We ran r2SCAN meta-GGA on LaCu2AlSi (space group P4/nmm, #129) and found that its reflectance (450 nm) is 46 %, its reflectance (550 nm) is 48 %, its reflectance (633 nm) is 47 % and its reflectance (650 nm) is 47 %. We ran r2SCAN meta-GGA on YZrSn (space group P4/nmm, #129) and found that its reflectance (450 nm) is 49 %, its reflectance (550 nm) is 53 %, its reflectance (633 nm) is 47 % and its reflectance (650 nm) is 47 %. We ran r2SCAN meta-GGA on LaCu10In (space group Pmmm) and found that its reflectance (450 nm) is 57 %, its reflectance (550 nm) is 60 %, its reflectance (633 nm) is 68 % and its reflectance (650 nm) is 69 %. We ran r2SCAN meta-GGA on Y3Ru2Sn3 (space group C2/m) and found that its reflectance (450 nm) is 49 %, its reflectance (550 nm) is 52 %, its reflectance (633 nm) is 53 % and its reflectance (650 nm) is 53 %. We ran r2SCAN meta-GGA on Ti3Nb2MoB4 (space group Amm2, #38) and found that its reflectance (450 nm) is 49 %, its reflectance (550 nm) is 55 %, its reflectance (633 nm) is 55 % and its reflectance (650 nm) is 55 %. We ran r2SCAN meta-GGA on YPd3Cu8 (space group P3m1, #156) and found that its reflectance (450 nm) is 53 %, its reflectance (550 nm) is 60 %, its reflectance (633 nm) is 64 % and its reflectance (650 nm) is 64 %. When Ti4RhC2Se (space group P-6m2, #187) is calculated with r2SCAN meta-GGA, the reflectance (450 nm) is 44 %, the reflectance (550 nm) is 50 %, the reflectance (633 nm) is 47 % and the reflectance (650 nm) is 47 %. When Y2Ni3ZnGa4 (space group P-4m2, #115) is calculated with r2SCAN meta-GGA, the reflectance (450 nm) is 44 %, the reflectance (550 nm) is 50 %, the reflectance (633 nm) is 62 % and the reflectance (650 nm) is 63 %. We ran r2SCAN meta-GGA on SrRhAl6 (space group P4/mmm) and found that its reflectance (450 nm) is 53 %, its reflectance (550 nm) is 50 %, its reflectance (633 nm) is 51 % and its reflectance (650 nm) is 54 %. We ran r2SCAN meta-GGA on Pd8GaTe2 (space group C2/m, #12) and found that its reflectance (450 nm) is 48 %, its reflectance (550 nm) is 53 %, its reflectance (633 nm) is 55 % and its reflectance (650 nm) is 55 %. We ran r2SCAN meta-GGA on Sr2Zn4InSi3 (space group P-4m2) and found that its reflectance (450 nm) is 54 %, its reflectance (550 nm) is 48 %, its reflectance (633 nm) is 48 % and its reflectance (650 nm) is 47 %. We ran r2SCAN meta-GGA on SrY3 (space group P-6m2, #187) and found that its reflectance (450 nm) is 56 %, its reflectance (550 nm) is 57 %, its reflectance (633 nm) is 54 % and its reflectance (650 nm) is 54 %.